Computed values

B3N2As (space group I-4m2) was studied in GGA-PBEsol, where its Hill-averaged shear modulus G_H equals 223.7 GPa, its Young's modulus (Voigt–Reuss–Hill average) equals 519.4 GPa, its C11 equals 564.9 GPa, its C12 equals 59.03 GPa and its C13 equals 132.8 GPa.
Within rev-vdW-DF2, NaCl-type strontium telluride is found to have a Hill-averaged shear modulus G_H of 21.83 GPa, a Young's modulus (Voigt–Reuss–Hill average) of 54.05 GPa, a C11 of 83.98 GPa, a C12 of 9.58 GPa and a C44 of 15.05 GPa.